DFT results

DFT (r2SCAN) gives Ge₂O₈TiZr (Immm) a lowest optical phonon at the zone centre (negative if imaginary) of 72.86 cm⁻¹.
r2SCAN+D3(BJ)-ATM predicts that CsFH₂Sr (P4/mmm) (at 1 GPa) has a lowest optical phonon at the zone centre (negative if imaginary) of 54.58 cm⁻¹, a mean electronic relative permittivity of 2.807, a long-wavelength refractive index (mean over directions) of 1.675 and a birefringence (extraordinary less ordinary index) of -0.007.
PBEsol+D3(BJ) gives Cd₃STe₂ (Imm2) a lowest optical phonon at the zone centre (negative if imaginary) of 28.24 cm⁻¹.
DFT (PBEsol) predicts that lutetium sesquiselenide (R3̄c) has a lowest optical phonon at the zone centre (negative if imaginary) of 51.18 cm⁻¹, a mean electronic relative permittivity of 7.767, a long-wavelength refractive index (mean over directions) of 2.787 and a birefringence (extraordinary less ordinary index) of 0.010.